{"formula": "CdZn3S2Te2", "sg": "R3m", "xc": "r²SCAN", "unit-cell volume (hexagonal axes) [Å³]": 607.9, "number of atoms in the cell": 24, "volume per atom [Å³]": 25.33}
{"formula": "MgHg2ZnTe4", "sg": "P3m1", "xc": "optB88-vdW", "unit-cell volume [Å³]": 276.4, "number of formula units Z": 1}
{"formula": "La3Fe2Re2O12", "sg": "P1", "xc": "r²SCAN", "unit-cell volume [Å³]": 241.7, "number of formula units Z": 1, "volume per atom [Å³]": 12.72}
{"formula": "V5Ge3", "sg": "I4/mcm", "xc": "r²SCAN", "unit-cell volume (Z = 4) [Å³]": 443.2, "volume per atom [Å³]": 13.85}
{"formula": "Ta5WC6", "sg": "C2/m", "xc": "r²SCAN", "unit-cell volume (Z = 2) [Å³]": 263.6}
{"formula": "PbSnSTe", "sg": "Pmmn", "xc": "r²SCAN", "unit-cell volume [Å³]": 236.0, "number of formula units Z": 2, "volume per atom [Å³]": 29.50}
{"formula": "MgZn3Te4", "sg": "Pm", "xc": "PBEsol+U", "unit-cell volume [Å³]": 232.3, "number of formula units Z": 1, "volume per atom [Å³]": 29.04}
{"formula": "CrTe2 (chromium ditelluride)", "sg": "Pnnm", "xc": "MACE-MPA-0 (machine-learned potential)", "remark": "not the ground state", "unit-cell volume (Z = 2) [Å³]": 154.6}
{"formula": "TlYZnS3", "sg": "Cmcm", "xc": "r²SCAN", "unit-cell volume [Å³]": 595.2, "number of formula units Z": 4}
{"formula": "NaTiO(AsO4)", "sg": "Cc", "xc": "r²SCAN", "unit-cell volume [Å³]": 385.9, "number of atoms in the cell": 32}
{"formula": "AsSeS", "sg": "I212121", "xc": "r²SCAN", "unit-cell volume (24 atoms) [Å³]": 731.0}
{"formula": "Al3NSb2", "sg": "P3m1", "xc": "PET-OMAD-S (machine-learned potential)", "unit-cell volume [Å³]": 131.6, "number of formula units Z": 1}
{"formula": "NASICON-type Na4Fe2(PO4)3", "xc": "r2SCAN+U", "unit-cell volume (hexagonal axes, Z = 6) [Å³]": 1468}
{"formula": "Sc5GeSe2S3", "sg": "C2/m", "xc": "r2SCAN+SOC", "unit-cell volume [Å³]": 455.9, "number of formula units Z": 2, "volume per atom [Å³]": 20.72}
{"formula": "LaIn3", "sg": "Pm-3m", "xc": "WC", "unit-cell volume (Z = 1) [Å³]": 104.7}
{"formula": "AgAuTe", "sg": "Fddd", "xc": "GGA-PBEsol", "unit-cell volume (48 atoms) [Å³]": 1221}